DFT results

Task: estimate the r2SCAN+rVV10 result for Cs₃TlO₂ [Pmmn, No. 59].
Answer: volume 30.8 Å³ per atom

Q: What does DFT (PBEsol) give for SrCaAuAg [F-43m]?
A: The volume is 25.4 Å³ per atom.